Computed values

formula & symmetry & case & theory & mean isomer shift against InSb [mm/s] \\
\hline
CoPrSb2 & P4/nmm, no. 129 & antimony-121 Mössbauer spectra & r2SCAN meta-GGA & 0.16 \\
Rh2FeScSb2 & Pmn2_1, no. 31 & antimony-121 Mössbauer spectra & r2SCAN meta-GGA & 1.99 \\